monoclinic Sc2Si2O7(010)/cubic GeTe(111) interface by r2SCAN+rVV10 -> separation work 0.77 J/m^2, smallest cross-interface atomic separation 1.97 Å, interfacial dipole -1.31 eV
BaCu6Ge2S8 (Pbcm), V on Cu's site, site 8e at 0.05 0.0 0.63, in the growth that favours it most by r2SCAN with HSE06 band edges (remark: further charges may be stable) -> formation energy at the VBM for charge state +2 0.72 eV, formation energy at the VBM for charge state +1 1.22 eV, formation energy at the VBM for charge state 0 2.95 eV, formation energy at the VBM for charge state -1 4.62 eV, formation energy at the VBM for charge state -2 6.68 eV, formation energy at the VBM for charge state -3 8.77 eV
MnFe2 (I4/mmm, no. 139) by DFT (r2SCAN) -> reflectance at a wavelength of 450 nm 58 %, reflectance at a wavelength of 550 nm 63 %, reflectance at a wavelength of 633 nm 66 %, reflectance at a wavelength of 650 nm 66 %
Sr2La2MgZr3O12 (P1, no. 1) by DFT (r2SCAN) -> κ_L along the highest-κ direction at 300 K (r2SCAN, BTE) 3.24 W m⁻¹ K⁻¹
YWN3 (P21/m) by DFT (r2SCAN) -> electron density-of-states effective mass 0.69 m_e, 300 K effective density of conduction-band states N_C 1.4e+19 cm^-3, energy separation to the next conduction band 0.78 eV, effective hole mass 1.1 m_e, hole density-of-states effective mass 2.6 m_e, hole effective density of states (Nv) at 300 K 1e+20 cm^-3
LiB2N2H11 (P21/c, no. 14) by r2SCAN+rVV10 -> E_hull 42 meV per atom, cohesive energy E_c 3.48 eV per atom, crystal density 0.94 g/cc
Mn2TaGa (P4/mmm, no. 123) by DFT (r2SCAN) -> Mn atomic magnetic moment μ(Mn) 2.80 Bohr magnetons, Ta atomic magnetic moment μ(Ta) -0.80 Bohr magnetons, Ga atomic magnetic moment μ(Ga) -0.10 Bohr magnetons
Pb2MgN6C6O6 (R-3, no. 148) by hybrid DFT (HSE06) -> theoretical smallest direct gap 5.069 eV
V3MoS8 (Cm, no. 8), T/K = 600 by r2SCAN+rVV10 (remark: metallic, and in good metals electrons carry most of the heat; the lattice part leaves out scattering by electrons, so may be too high) -> lattice thermal conductivity κ_L of an individual 100 nm crystallite along the a axis 0.59 W m⁻¹ K⁻¹, κ_L along b in a single 100 nm grain 18 W m⁻¹ K⁻¹, single-grain lattice thermal conductivity κ_l (c axis, 100 nm grain) 15 W m⁻¹ K⁻¹
Li2O2 (P-62m, no. 189) by DFT (r2SCAN) -> O 2p orbital occupancy per atom 4.7, mean energy of the filled oxygen 2p states measured from the valence band edge -3.62 eV
GeSeS (P21/c) by r2SCAN+rVV10 shifted to the HSE06 gap -> RI at 589 nm (vibration direction 33° from a) 2.54, index of refraction along b at a wavelength of 589 nm 2.67, index of refraction at 589 nm for light polarized 43° from the c-axis 2.67
orthorhombic Sc2Mo3O12, F_O center, Wyckoff 8d, x = 0.17, y = 0.36, z = 0.2, optimal growth conditions for forming this defect by r2SCAN with HSE06 band edges (remark: further charges may be stable) -> formation energy at the VBM for charge state +1 -2.27 eV, formation energy at the VBM for charge state 0 1.81 eV
SrScMg4 (F-43m) by DFT (r2SCAN) -> ε_2^inter(0.5 eV) 94, ε_2^inter(0.75 eV) 77, ε_2^inter(1 eV) 33, ε_2^inter(1.25 eV) 13, ε_2^inter(1.5 eV) 6.9, ε_2^inter(2 eV) 8.6
AgRuF6 (R-3, no. 148) by DFT (r2SCAN) -> total magnetic moment per atom 0.0 μB per atom
AgNbTeO6 (P-31c, no. 163) by DFT (r2SCAN) -> electron density-of-states effective mass 1.1 m_e, 300 K effective density of conduction-band states N_C 2.8e+19 cm^-3, energy separation to the next conduction band 0.00 eV, effective hole mass 2.0 m_e, hole density-of-states effective mass 4.2 m_e, hole effective density of states (Nv) at 300 K 2.2e+20 cm^-3
RbMnPuBr6 (P-31c, no. 163) by r2SCAN+U+rVV10 shifted to the HSE06 gap -> long-wavelength refractive index 1.70, clamped-ion dielectric permittivity ε(∞) 2.89, refractive index at a wavelength of 589 nm 1.73, static electronic birefringence 0.030, double refraction for 589 nm light 0.034, Abbe number 42